Computed values

* Ac4AsSe3 (#221): GGA-PBEsol formation energy -1.83 eV/atom
* MgCrMoO4 (#91): r²SCAN+U formation energy -2.43 eV/atom